{"compound": "La6CoIn2", "space_group": "C2/m, monoclinic", "method": "DFT-r2SCAN", "conventional cell volume (Z = 2) [Å³]": 572.6}
{"compound": "ordered In0.75Ga0.25N", "space_group": "Pc, monoclinic", "method": "PET-OMat-S (machine-learned potential)", "conventional cell volume [Å³]": 238.5, "number of atoms in the cell": 16}
{"compound": "Sr2LaFe3O9", "space_group": "P-3m1, trigonal", "method": "SevenNet-l3i5 (machine-learned potential)", "conventional cell volume (15 atoms) [Å³]": 180.3}
{"compound": "Rb3OI", "space_group": "P6_3/mmc, hexagonal", "method": "r2SCAN+D4", "conventional cell volume [Å³]": 359.6, "number of formula units Z": 2, "volume per atom [Å³]": 35.96}
{"compound": "Cs3(TeO3)I", "space_group": "P3, trigonal", "method": "DFT-r2SCAN", "conventional cell volume (Z = 1) [Å³]": 306.4, "volume per atom [Å³]": 38.30}
{"compound": "AgGaTe2", "space_group": "P-4m2, tetragonal", "method": "DFT-PBEsol", "conventional cell volume (Z = 1) [Å³]": 119.6, "volume per atom [Å³]": 29.91}
{"compound": "ZrNi2Si2", "space_group": "I4/mmm, tetragonal", "method": "DFT-PBEsol", "conventional cell volume [Å³]": 134.2, "number of atoms in the cell": 10}
{"compound": "Ti2Rh2MgZn", "space_group": "C2/m, monoclinic", "method": "MACE-MPA-0 (machine-learned potential)", "conventional cell volume [Å³]": 186.8, "number of formula units Z": 2}
{"compound": "MgAgAs-type LuAuSn", "method": "DFT-r2SCAN", "conventional cell volume [Å³]": 288.8, "number of formula units Z": 4}
{"compound": "Cs2Pb2BrCl5", "space_group": "Cm", "method": "PET-OMat-S (machine-learned potential)", "conventional cell volume [Å³]": 731.2, "number of formula units Z": 2}
{"compound": "Ga2Al2Te3SSe2", "space_group": "P1, triclinic", "method": "MACE-MPA-0 (machine-learned potential)", "conventional cell volume [Å³]": 291.8, "number of formula units Z": 1}
{"compound": "NaCd4P3", "space_group": "R-3m", "method": "r2SCAN+rVV10", "conventional cell volume (hexagonal axes, Z = 3) [Å³]": 536.4}
{"compound": "PtBi2", "space_group": "Pnnm, orthorhombic", "method": "DFT-PBEsol", "conventional cell volume (Z = 2) [Å³]": 158.2, "volume per atom [Å³]": 26.36}
{"compound": "RuGe", "space_group": "P2_13, cubic", "method": "HSE06+D3", "conventional cell volume [Å³]": 108.2, "number of formula units Z": 4, "volume per atom [Å³]": 13.53}
{"compound": "diamond cubic Sn", "method": "PET-OMAD-S (machine-learned potential)", "conventional cell volume [Å³]": 278.3, "number of atoms in the cell": 8}
{"compound": "Ag3FeBr6", "space_group": "P21", "method": "r2SCAN+U+rVV10", "conventional cell volume (20 atoms) [Å³]": 549.0}
{"compound": "SnMoN", "space_group": "Pnma, orthorhombic", "method": "r2SCAN+rVV10", "conventional cell volume [Å³]": 182.9, "number of atoms in the cell": 12}
{"compound": "Ag4Mg2Ge2Te5S3", "space_group": "P1, triclinic", "method": "DFT-PBEsol", "conventional cell volume [Å³]": 435.5, "number of formula units Z": 1}
{"compound": "pyrite-type NiAs2", "space_group": "Pa-3", "method": "DFT-r2SCAN", "conventional cell volume [Å³]": 190.1, "number of formula units Z": 4}
{"compound": "K4ZnPAs", "space_group": "R3m, rhombohedral", "method": "DFT-r2SCAN", "conventional cell volume (hexagonal axes, Z = 3) [Å³]": 740.8}
{"compound": "LaYIn2O6", "space_group": "P4/mmm, tetragonal", "method": "DFT-r2SCAN", "conventional cell volume [Å³]": 139.3, "number of formula units Z": 1}
{"compound": "TlIBr2", "space_group": "R-3m, rhombohedral", "method": "r2SCAN+rVV10", "conventional cell volume (hexagonal axes) [Å³]": 404.8, "number of formula units Z": 3, "volume per atom [Å³]": 33.73}
{"compound": "Li2PdF6", "space_group": "P4_2/mnm, tetragonal", "method": "r2SCAN0", "conventional cell volume [Å³]": 187.6, "number of atoms in the cell": 18}
{"compound": "GeCSi10", "space_group": "Cm, monoclinic", "method": "DFT (LDA)", "conventional cell volume (Z = 2) [Å³]": 431.6, "volume per atom [Å³]": 17.98}
{"compound": "Mg6Zn5Al", "space_group": "Cmmm, orthorhombic", "method": "DFT-r2SCAN", "conventional cell volume (24 atoms) [Å³]": 424.8}
{"compound": "TaFe4Al2", "space_group": "R-3m", "method": "DFT-r2SCAN", "conventional cell volume (hexagonal axes, Z = 3) [Å³]": 273.0, "volume per atom [Å³]": 13.00}
{"compound": "Zn4C", "space_group": "Pm-3m, cubic", "method": "vdW-DF2", "conventional cell volume [Å³]": 84.52, "number of atoms in the cell": 5, "volume per atom [Å³]": 16.90}
{"compound": "Ti2MoGe2", "space_group": "P4/mbm, tetragonal", "method": "DFT-r2SCAN", "conventional cell volume (Z = 2) [Å³]": 155.6}
{"compound": "CsRb2HfF7", "space_group": "P4/mbm, tetragonal", "method": "DFT-r2SCAN", "conventional cell volume [Å³]": 428.1, "number of atoms in the cell": 22}
{"compound": "BaHfIrAl", "space_group": "F-43m", "method": "vdW-DF3-opt1", "conventional cell volume (Z = 4) [Å³]": 324.7, "volume per atom [Å³]": 20.29}
{"compound": "Na3Mg2BiO6", "space_group": "C2/m", "method": "HISS+SOC", "conventional cell volume (Z = 2) [Å³]": 271.6}
{"compound": "AgMn3Se4", "space_group": "I-42m, tetragonal", "method": "r2SCAN+rVV10", "conventional cell volume (Z = 2) [Å³]": 397.9}